DFT results

formula & symmetry & functional & Vzz(Cs) [×10²¹ V/m²] & Cs-site field-gradient asymmetry parameter & modulus of the cesium nuclear quadrupole coupling e²Qq/h [MHz] & maximum cesium nuclear quadrupole resonance (NQR) frequency [MHz] & Vzz(N) [×10²¹ V/m²] & N-site field-gradient asymmetry parameter \\
\hline
Cs(Cl2)(NO3)2 & P-1 & DFT-r2SCAN & 5.24 & 0.89 & 0.435 & 0.085 & -0.30 & 0.83 \\